Simulation summary

Within r2SCAN+rVV10, a film of cubic NbC(100) on β′-NbRu(101) is found to have an ideal work of separation of 3.56 J m⁻², a closest atomic contact across the interface of 2.18 Å and a ΔΦ (NbC relative to NbRu) of -0.796 eV.
S4SnSr3 (Pmm2) was studied in r2SCAN and r2SCAN+rVV10 (remark: signs depend on the cell's orientation), where its electronic EO coefficient r51^el equals 18.5 pm/V, its electronic EO coefficient r13^el equals 17.1 pm/V, its electronic EO coefficient r33^el equals 3.72 pm/V, its electronic EO coefficient r42^el equals 0.37 pm/V and its electronic EO coefficient r23^el equals 0.46 pm/V.